{"compound": "Co7Hf4Si4", "space_group": "P-43m", "method": "r2SCAN meta-GGA", "volume of the conventional unit cell (15 atoms) [Å³]": 201.4}
{"compound": "La2SnSe", "space_group": "R-3m", "method": "DFT (PBEsol)", "volume of the conventional unit cell (hexagonal axes) [Å³]": 369.0, "number of atoms in the cell": 12}